HfZrIr6B [F-43m] was studied in DFT (r2SCAN), where its E_f equals -0.92 eV per atom.
CaCu2Si2 [I4/mmm] was studied in DFT (r2SCAN), where its wavelength of the dip in R(λ) equals 570 nm and its reflectance at the dip equals 31 %.
C9H9ClO [Fdd2] was studied in r2SCAN+rVV10, where its NN C–H separation equals 1.08 Å, its NN C–O separation equals 1.23 Å, its dNN(C–C) equals 1.38 Å and its NN C–Cl separation equals 1.73 Å.
Within r2SCAN+rVV10 with HSE06 band edges, ZrO2(001) [P42/nmc]/Sc4C3(100) [I-43d] is found to have a valence band lineup (ZrO2 measured from Sc4C3) of -4.47 eV and a conduction band lineup (ZrO2 measured from Sc4C3) of 0.256 eV.
Within hybrid DFT (HSE06), IrVTe4 [Cm] is found to have a theoretical band gap of the monolayer of 0.65 eV.
A (11-20)-oriented surface of calcium monophosphide (CaP) [P-62m] (outermost layer 2 Ca, subsurface Ca and 6 P, from the bulk band edges) was studied in hybrid DFT (HSE06) (remark: The ionisation energy lies outside the usual range, so it may be wrong), where its E_vac − E_CBM equals 1.25 eV.
Within DFT (r2SCAN), CoSi deposited on Si(001), with Ga segregated at the interface is found to have an interface energy per unit area of 1.50 J/m².
A dilute Zr dopant in bct indium metal was studied in DFT (r2SCAN), where its ΔH_sol(Zr on In site) equals -0.48 eV, its solution energy of Zr on the In site at saturation equals 1.06 eV and its ΔV per Zr-for-In substitution equals -16.6 Å3.
Within DFT (r2SCAN), K2Tl(CO3)2 [C2/m] is found to have a DOS at EF of 0.085 per eV per atom.
Within r2SCAN+rVV10, amorphous La24.4Y10.9Al10O28.5N26.3 (remark: a learned potential made the glass) is found to have a mean Born effective charge of aluminum of 2.42 e, a mean Born effective charge of lanthanum of 3.95 e, a mean Born effective charge of nitrogen of -3.19 e, a mean Born effective charge of oxygen of -2.65 e and a mean Born effective charge of yttrium of 3.55 e.
Within PET-MAD-S 1.6 (machine-learned potential), Ti3Nb2C4 [C2/m] is found to have an E_f of -0.92 eV per atom.
SrCa2LaPd [P4/mmm] was studied in DFT (r2SCAN), where its modulus of rigidity (G) equals 15.9 GPa, its Young's modulus E equals 40.2 GPa, its Poisson ratio (ν) equals 0.27, its ρ_calc equals 3.53 g cm⁻³, its B equals 28.1 GPa and its universal anisotropy equals 0.29.
C9H10AsNO4 [P-1] was studied in r2SCAN+rVV10, where its elastic modulus c44 equals 12.7 GPa, its elastic modulus c55 equals 10.4 GPa, its elastic modulus c66 equals 10.0 GPa, its elastic modulus c14 equals 4.6 GPa, its elastic modulus c15 equals -1.6 GPa and its elastic modulus c16 equals 4.2 GPa.
Within DFT (r2SCAN), β-iron monoboride is found to have an average net Bader charge per Fe atom of 0.55 e and an average net Bader charge per B atom of -0.55 e.
WF5 [C2/c] was studied in r2SCAN+U+rVV10 and HSE06, where its high-frequency dielectric constant ε∞ equals 2.39, its ionic contribution to the dielectric constant equals 3.11, its refr. index equals 1.55, its optical birefringence equals 0.110, its R (below Eg) equals 0.046 and its electronic polarizability αe equals 6.21 Å³ per formula unit.
I4/mmm Ba2PbO4(001) on Fm-3m SnF3(100) was studied in r2SCAN+rVV10 with HSE06 band edges, where its valence band lineup (Ba2PbO4 measured from SnF3) equals 0.0278 eV and its conduction band lineup (Ba2PbO4 measured from SnF3) equals -1.53 eV.
MgZr4O9 [C2/m] was studied in hybrid DFT (HSE06), where its theoretical minimum direct band gap equals 5.37 eV and its theoretical band gap with SOC equals 5.31 eV.
An interstitial H atom in NaPbB5O9 [P21/c] was studied in hybrid DFT (HSE06), where its (1+/1-) charge transition level above the VBM equals 3.84 eV and its (1+/1-) charge transition level below the CBM equals 2.10 eV.
cadmium(II) sulfide (CdS) [P63mc] was studied in DFT (PBEsol), where its minimum optical phonon frequency ω_min at the Γ point (imaginary modes negative) equals 20.37 1/cm.
MnPtCuAl [F-43m] (up-up-down-down spin configuration) was studied in vdW-DF2, where its magnetic moment per atom equals 0.00 μB/atom.
monoclinic silicon diphosphate was studied in DFT (r2SCAN), where its static k value equals 6.0.
TiRh7 [Fm-3m] was studied in DFT (r2SCAN), where its elastic modulus c11 equals 413 GPa, its elastic modulus c12 equals 195 GPa and its elastic modulus c44 equals 192 GPa.
A neutral B monovacancy in ditantalum boride (Ta2B) [I4/mcm] (μ_B at the B-rich limit) was studied in DFT (r2SCAN) (remark: Another defect let the crystal relax to a form that is 9 meV per atom lower, so the crystal may be unstable, though in a metal so small a gain may come from the sampling of k-points), where its E_form equals 3.56 eV.
Within r2SCAN with HSE06 band edges, a K monovacancy in KBOF2 [P21/c] (Wyckoff position 4e (0.1, 0.09, 0.43), at the chemical potential limit most favorable to the defect) (remark: further charges may be stable) is found to have a formation energy in the 0 charge state with the Fermi level at the valence band maximum of 1.35 eV and a formation energy in the -1 charge state with the Fermi level at the valence band maximum of 3.91 eV.